Task: estimate the r2SCAN+rVV10 result for Ca3GeSe2S2 (Cm).
Answer: volume of the unit cell (16 atoms) 388.6 Å³

Task: estimate the PBEsol result for BaSrPt2Pb6 (Amm2).
Answer: volume of the unit cell 579.0 Å³ and number of formula units Z 2

Q: What does PET-MAD-S 1.6 (machine-learned potential) give for MgK$_2$I$_4$ (I4/mmm, #139)?
A: The volume of the unit cell (14 atoms) is 589.2 Å³ and the volume per atom is 42.09 Å³.

Q: What does LDA give for Hg$_2$SnCs$_2$Te$_4$ (C2/m, #12)?
A: The volume of the unit cell (18 atoms) is 634.7 Å³.

Q: What does OFR2 give for CuPt$_3$CaB (P6/mmm, #191)?
A: The volume of the unit cell is 184.3 Å³ and the number of atoms in the cell is 12.

Task: estimate the r2SCAN+rVV10 result for InGa3Sb3As (Amm2).
Answer: volume of the unit cell 456.3 Å³ and number of atoms in the cell 16

Task: estimate the PBEsol result for Bi$_2$ZrSb (Cmc2$_1$, #36).
Answer: volume of the unit cell (16 atoms) 417.6 Å³ and volume per atom 26.10 Å³

Q: What does MACE-MPA-0 (machine-learned potential) give for Ti$_2$TaBa$_3$O$_9$ (P4/mmm, #123)?
A: The volume of the unit cell (15 atoms) is 204.7 Å³.

Q: What does PBE give for PbRu3O8 (Cmmm)?
A: The volume of the unit cell (24 atoms) is 279.6 Å³.

Q: What does r2SCAN+rVV10 give for Fe$_2$B$_2$O$_5$ (P-1, #2)?
A: The volume of the unit cell (Z = 2) is 177.5 Å³ and the volume per atom is 9.860 Å³.

Q: What does r²SCAN give for Y$_2$Si$_2$O$_{22}$P$_6$ (R-3c, #167)?
A: The volume of the unit cell (hexagonal axes, Z = 6) is 2801 Å³ and the volume per atom is 14.59 Å³.

Task: estimate the r²SCAN result for WSnTe3Se (C2/m).
Answer: volume of the unit cell (24 atoms) 758.9 Å³

Task: estimate the PBEsol result for MgCu$_2$Cl$_4$ (I-42m, #121).
Answer: volume of the unit cell 298.9 Å³ and number of atoms in the cell 14

Q: What does HSE06 give for Mg$_2$BN$_2$I (C2/c, #15)?
A: The volume of the unit cell is 394.0 Å³ and the number of atoms in the cell is 24.

Task: estimate the r2SCAN+rVV10 result for PtSnS (R3).
Answer: volume of the unit cell (hexagonal axes, 36 atoms) 693.7 Å³

Task: estimate the r2SCAN+rVV10 result for layered perovskite MoSr$_2$O$_4$.
Answer: volume of the unit cell 196.6 Å³, number of atoms in the cell 14 and volume per atom 14.04 Å³

Task: estimate the PBEsol result for Au3Ag4Cu2Sn3 (P3m1).
Answer: volume of the unit cell (12 atoms) 215.7 Å³ and volume per atom 17.98 Å³

Q: What does r²SCAN give for Fe2CoSnC (Cmmm)?
A: The volume of the unit cell (10 atoms) is 117.9 Å³.

Task: estimate the PET-OMat-S (machine-learned potential) result for ScNi3 (Pm-3m).
Answer: volume of the unit cell (4 atoms) 50.71 Å³

Task: estimate the PBEsol result for TiCo3 (I4/mmm).
Answer: volume of the unit cell (Z = 2) 90.95 Å³ and volume per atom 11.37 Å³

Q: What does HSEsol give for PbGe$_3$ (R-3m, #166)?
A: The volume of the unit cell (hexagonal axes, Z = 6) is 632.4 Å³ and the volume per atom is 26.35 Å³.

Task: estimate the PBEsol result for LiEuO2 (Pnma).
Answer: volume of the unit cell (Z = 4) 205.6 Å³

Task: estimate the MS2 result for SnTe$_3$ (P4/nmm, #129).
Answer: volume of the unit cell (Z = 2) 245.7 Å³

Q: What does PBE give for Ru$_2$YSi$_2$ (I4/mmm, #139)?
A: The volume of the unit cell is 168.2 Å³ and the number of formula units Z is 2.

Q: What does PBEsol give for Pb$_2$TiCaO$_6$ (P4mm, #99)?
A: The volume of the unit cell (10 atoms) is 139.9 Å³.

Q: What does LDA give for MgPbS$_2$ (P3m1, #156)?
A: The volume of the unit cell is 108.1 Å³ and the number of formula units Z is 1.

Q: What does mBEEF give for γ-TiAl (P4/mmm)?
A: The volume of the unit cell is 31.79 Å³ and the number of atoms in the cell is 2.

Task: estimate the vdW-DF-cx result for B2 AlPd.
Answer: volume of the unit cell 28.36 Å³ and number of atoms in the cell 2

Q: What does rev-vdW-DF2 give for PbFAt (P4/nmm, #129)?
A: The volume of the unit cell is 168.6 Å³ and the number of atoms in the cell is 6.

Task: estimate the SCAN+rVV10 result for WBaF$_6$ (P312, #149).
Answer: volume of the unit cell (8 atoms) 146.8 Å³

Q: What does HSE06 give for ZnWN2 (P63mc)?
A: The volume of the unit cell (Z = 2) is 83.44 Å³.

Q: What does r²SCAN give for InGaN2 (P3m1)?
A: The volume of the unit cell (4 atoms) is 53.80 Å³.